Cl8LiNa4V [Cmmm, No. 65] by HSE06 -> sizes of the largest moments within atomic spheres (V) 1.77 μB
BiCaFeLaO6 [Pc, No. 7] by HSE06 -> sizes of the largest moments within atomic spheres (Fe) 3.96 μB, sizes of the largest moments within atomic spheres (Bi) 0.11 μB